DFT results

formula & symmetry & system & functional & formation energy [eV] \\
\hline
MgSc6HfN8 & C2/m & neutral Sc vacancy (site 1 of 3), 48-atom cell, from the pure elements & DFT (PBEsol) & 9.29 \\